First-principles data

Task: estimate the r2SCAN+rVV10 result for GaV5F24 (P-1, triclinic).
Answer: unit-cell volume (30 atoms) 363.3 Å³ and volume per atom 12.11 Å³

Q: What does r2SCAN give for Be4FeSn (F-43m, cubic)?
A: The unit-cell volume (24 atoms) is 237.7 Å³.

Task: estimate the r2SCAN+rVV10 result for CsTh2As2P (P-3m1, trigonal).
Answer: unit-cell volume (Z = 1) 191.3 Å³

Q: What does r2SCAN give for Tl2ZnSnS4 (C2, monoclinic)?
A: The unit-cell volume (Z = 2) is 430.3 Å³ and the volume per atom is 26.89 Å³.